According to r2SCAN+U, TlPuCl5 (C2/c) has a 3p orbital population per Cl atom (occupied states) of 5.3 and a band center ε_3p − E_VBM of occupied Cl states of -1.60 eV.

At the r2SCAN+rVV10 level, La4SiSbS2 (P2/m) shows a 5s orbital population per Sb atom (occupied states) of 1.4, a barycentre of the filled part of the Sb 5s band referenced to the Fermi energy of -9.01 eV, a 5p orbital population per Sb atom (occupied states) of 3.6, a barycentre of the filled part of the Sb 5p band referenced to the Fermi energy of -2.16 eV, a 3p orbital population per S atom (occupied states) of 4.6 and a barycentre of the filled part of the S 3p band referenced to the Fermi energy of -4.18 eV.

According to DFT (r2SCAN), Ba2PbTeO6 (C2/m) has a 5p orbital population per Ba atom (occupied states) of 5.9, a band center ε_5p − E_VBM of occupied Ba states of -11.66 eV, a 6s orbital population per Pb atom (occupied states) of 1.8, a band center ε_6s − E_VBM of occupied Pb states of -5.54 eV, a 6p orbital population per Pb atom (occupied states) of 1.0 and a band center ε_6p − E_VBM of occupied Pb states of -4.23 eV.

At the DFT (r2SCAN) level, ScCuGa (P-6m2) shows a 3d orbital population per Sc atom (occupied states) of 1.8, a barycentre of the filled part of the Sc 3d band referenced to the Fermi energy of -2.04 eV, a 3d orbital population per Cu atom (occupied states) of 9.7, a barycentre of the filled part of the Cu 3d band referenced to the Fermi energy of -3.40 eV, a 4s orbital population per Ga atom (occupied states) of 1.3 and a barycentre of the filled part of the Ga 4s band referenced to the Fermi energy of -6.72 eV.

At the DFT (r2SCAN) level, Ca2Rh4GaGe3 (P-4m2) shows a 4d orbital population per Rh atom (occupied states) of 8.5, a barycentre of the filled part of the Rh 4d band referenced to the Fermi energy of -2.82 eV, a 4s orbital population per Ga atom (occupied states) of 1.2, a barycentre of the filled part of the Ga 4s band referenced to the Fermi energy of -6.85 eV, a 4p orbital population per Ga atom (occupied states) of 2.1 and a barycentre of the filled part of the Ga 4p band referenced to the Fermi energy of -3.52 eV.

According to DFT (r2SCAN), CeCo9Ge4 (I4/mcm) has a 4s orbital population per Ge atom (occupied states) of 1.4, a barycentre of the filled part of the Ge 4s band referenced to the Fermi energy of -9.62 eV, a 4p orbital population per Ge atom (occupied states) of 3.1 and a barycentre of the filled part of the Ge 4p band referenced to the Fermi energy of -4.12 eV.

At the r2SCAN+rVV10 level, C10H12CoN2O8P2 (P-1) shows a 2p orbital population per N atom (occupied states) of 3.4, a band center ε_2p − E_VBM of occupied N states of -5.14 eV, a 1s orbital population per H atom (occupied states) of 0.6, a band center ε_1s − E_VBM of occupied H states of -7.09 eV, a 3d orbital population per Co atom (occupied states) of 7.2 and a band center ε_3d − E_VBM of occupied Co states of -1.86 eV.

According to DFT (r2SCAN), Lu13Ni6In (R-3m) has a 5d orbital population per Lu atom (occupied states) of 2.2, a barycentre of the filled part of the Lu 5d band referenced to the Fermi energy of -1.79 eV, a 4f orbital population per Lu atom (occupied states) of 14, a barycentre of the filled part of the Lu 4f band referenced to the Fermi energy of -4.87 eV, a 3d orbital population per Ni atom (occupied states) of 8.9 and a barycentre of the filled part of the Ni 3d band referenced to the Fermi energy of -2.06 eV.

According to DFT (r2SCAN), TiV3Ga2C2 (P3m1) has a 4p orbital population per Ga atom (occupied states) of 2.3, a barycentre of the filled part of the Ga 4p band referenced to the Fermi energy of -3.33 eV, a 2p orbital population per C atom (occupied states) of 3.3 and a barycentre of the filled part of the C 2p band referenced to the Fermi energy of -4.44 eV.